Computed values

| compound | symmetry | theory | result |
|---|---|---|---|
| SnMn<sub>3</sub> | P6<sub>3</sub>/mmc, hexagonal | HSE06 | cell volume V 147.8 Å³; number of atoms in the cell 8 |
| Ni<sub>2</sub>Pt<sub>2</sub>Co | R3m, rhombohedral | MACE-MPA-0 (machine-learned potential) | unit cell volume (hexagonal axes, Z = 3) 198.9 Å³ |
| Al<sub>2</sub>InSc<sub>2</sub>N<sub>5</sub> | I4/mmm, tetragonal | PBEsol | unit cell volume 210.2 Å³; number of atoms in the cell 20 |
| Ca<sub>4</sub>PBiBrCl | P2/m, monoclinic | HSE06 | unit-cell volume (Z = 1) 238.7 Å³; volume per atom 29.84 Å³ |
| Nb<sub>5</sub>C<sub>4</sub>N | I4/m, tetragonal | r2SCAN | cell volume V (Z = 2) 223.4 Å³ |
| willemite-II Si3N4 | I-43d | PBEsol | volume of the unit cell (Z = 4) 271.3 Å³ |
| CdNbTi<sub>2</sub>B<sub>4</sub> | P-6m2, hexagonal | r2SCAN | conventional cell volume (8 atoms) 92.00 Å³ |
| ZnLiCsS<sub>2</sub> | I-4m2, tetragonal | PBEsol | unit cell volume 222.5 Å³; number of formula units Z 2 |
| Bi<sub>8</sub>PbGe<sub>5</sub>O<sub>24</sub> | I-4, tetragonal | r2SCAN | volume of the conventional unit cell 1205 Å³; number of atoms in the cell 76; volume per atom 15.86 Å³ |
| InAu<sub>5</sub> | P2/m, monoclinic | SevenNet-l3i5 (machine-learned potential) | unit cell volume (6 atoms) 113.2 Å³; volume per atom 18.88 Å³ |
| HfTiN2 | P4/mmm | PBEsol | conventional cell volume 41.93 Å³; number of formula units Z 1 |
| Rb<sub>2</sub>H<sub>2</sub>TeSe | Pm, monoclinic | r²SCAN+rVV10 | unit-cell volume (6 atoms) 162.3 Å³; volume per atom 27.05 Å³ |